hybrid DFT (HSE06) predicts that Bi2MoO6 in Aea2 has a unit cell volume of 515.9 Å³ and a number of atoms in the cell of 36.
rVV10 predicts that C28H30O2S2 in P-1 has a volume of the unit cell (62 atoms) of 570.1 Å³.
MACE-MPA-0 (machine-learned potential) gives Hf2 K1 La1 O6 in Amm2, No. 38 a unit-cell volume of 282.2 Å³ and a number of formula units Z of 2.
HSE06+D3 predicts that Bi1 Co2 Ga1 O5 in Pca2₁, No. 29 has a cell volume of 459.4 Å³ and a number of formula units Z of 4.
DFT (PBEsol) predicts that F2 I1 Na1 O2 in Cmcm, No. 63 has a cell volume V of 377.4 Å³ and a number of formula units Z of 4.
r²SCAN+rVV10 predicts that O7 Pb3 Rb2 in P2/m, No. 10 has a unit cell volume (Z = 1) of 217.0 Å³.
DFT-LDA predicts that Ge1 Si3 Ti1 Zr1 in C2, No. 5 has a unit-cell volume of 181.8 Å³, a number of formula units Z of 2 and a volume per atom of 15.15 Å³.
WC predicts that Pb2MgBr6 in P-3m1 has a unit cell volume (Z = 1) of 273.2 Å³.
DFT (r2SCAN) predicts that ε-Bi2O3 in Pccn has a conventional cell volume (Z = 4) of 363.8 Å³.
DFT (r2SCAN) gives LuNiIn2 in Cmcm a volume of the conventional unit cell (16 atoms) of 318.7 Å³ and a volume per atom of 19.92 Å³.
MS-B86bl predicts that Ag1 In1 Sc2 in Pmmm, No. 47 has a cell volume V of 85.87 Å³, a number of atoms in the cell of 4 and a volume per atom of 21.47 Å³.
DFT (r2SCAN) predicts that Fe4 O8 Zr1 in C2, No. 5 has a unit cell volume (26 atoms) of 292.8 Å³.
DFT (r2SCAN) gives Al1 Pt15 Sn4 in P4/mmm, No. 123 a cell volume V of 319.8 Å³ and a number of formula units Z of 1.
DFT (r2SCAN) gives RbMnGa3 in Pm-3m a volume of the unit cell (5 atoms) of 110.5 Å³.
DFT (r2SCAN) predicts that Ni1 Pt1 in P3̄m1, No. 164 has a unit cell volume (Z = 3) of 80.28 Å³.
r²SCAN+rVV10 gives HgPdSe2 in P42/mmc a volume of the unit cell of 200.6 Å³, a number of formula units Z of 2 and a volume per atom of 25.07 Å³.
DFT (r2SCAN) predicts that Na1 S2 Y1 in C2/m, No. 12 has a cell volume of 535.4 Å³, a number of formula units Z of 6 and a volume per atom of 22.31 Å³.
vdW-DF-cx gives rock-salt MgSe in Fm3̄m, No. 225 a volume of the unit cell of 167.9 Å³ and a number of formula units Z of 4.
r²SCAN+SOC predicts that Hf2 N4 Ti3 in P3̄m1, No. 164 has a unit cell volume of 103.1 Å³, a number of atoms in the cell of 9 and a volume per atom of 11.46 Å³.
MACE-MPA-0 (machine-learned potential) predicts that Zn2SnGeO6 in R3 has a unit cell volume (hexagonal axes) of 333.9 Å³ and a number of atoms in the cell of 30.
rev-vdW-DF2 predicts that CuAl2-type Mn₂B has a unit cell volume of 104.4 Å³ and a number of formula units Z of 4.
BEEF-vdW gives Hf1 Ir1 Mg1 Rh1 in F4̄3m, No. 216 a unit cell volume of 261.9 Å³ and a number of atoms in the cell of 16.
DFT (PBEsol) predicts that scheelite-type GdVO₄ has a volume of the unit cell of 287.4 Å³, a number of formula units Z of 4 and a volume per atom of 11.97 Å³.
PET-OMat-S (machine-learned potential) predicts that As3 Ga4 In4 P2 Sb3 in C2, No. 5 has a cell volume (32 atoms) of 900.4 Å³.